Simulation summary

rhombohedral CaSc2TiO6 (space group R3), n-type conduction
functional: r2SCAN + SOC
remark: The electrons are so heavy that they may hop rather than move in bands, which the calculation assumes
Seebeck coefficient S at room temperature and doping concentration 1e+18 cm⁻³: -844 μV/K
Seebeck coefficient S at room temperature and doping concentration 1e+19 cm⁻³: -646 μV/K
Seebeck coefficient S at room temperature and doping concentration 1e+20 cm⁻³: -448 μV/K
Seebeck coefficient S at room temperature and doping concentration 1e+21 cm⁻³: -250 μV/K

orthorhombic Ba4AlSi3 (space group Pmm2)
functional: DFT (r2SCAN)
ρλ along the worst axis: 317 ×10⁻¹⁶ Ω m²
degree of transport spin polarisation: 0.0 %

Ti2W (space group P-3m1)
functional: DFT (r2SCAN)
rigidity modulus: 52 GPa
tensile modulus: 141 GPa

Ni2VSn (space group C2/m)
functional: DFT (r2SCAN)
ΔH_f: -0.1 eV per atom

triclinic C8H8CuF6N4Sb (space group P-1)
functional: r2SCAN+rVV10
volume per atom: 11 A^3/atom

MoSSe on MoSi2N4
functional: r2SCAN+rVV10 with HSE06 band edges
ΔE_c (MoSSe relative to MoSi2N4): -0.0312 eV

orthorhombic vanadium pentafluoride (space group Pnma)
functional: r2SCAN+rVV10
energy above hull (E_hull): 0.0 meV/atom
atomisation energy per atom: 4.51 eV per atom
D_calc: 3.12 g/cm^3

monoclinic K2Sn2Se5 (space group C2/c)
functional: r2SCAN+rVV10
D_calc: 4.42 g/cm^3
ΔE vs. competing phases: -7 meV/atom
atomisation energy per atom: 3.34 eV per atom

rhombohedral Hf2CSe (space group R-3m)
functional: hybrid DFT (HSE06)
remark: doubtful: it includes the strain energy of another functional's geometry
ΔH_f: -1.2 eV per atom

trigonal KIrS2 (space group P-3m1)
functional: RPA@r2SCAN
ΔH_f: -0.9 eV per atom

orthorhombic KSrP (space group Pnma)
functional: r2SCAN+rVV10
EFG V_zz (K): -0.93 ×10²¹ V/m²
EFG asymmetry parameter η at the K site: 0.71
unsigned quadrupole coupling constant (QCC) of K: 1.35 MHz
highest ν_NQR(K): 0.730 MHz
EFG V_zz (Sr): 3.58 ×10²¹ V/m²
EFG asymmetry parameter η at the Sr site: 0.45

orthorhombic AtCl3 (space group Cmc21)
functional: PET-MAD-S 1.6+D3(BJ) (machine-learned potential)
volume per atom: 31 A^3/atom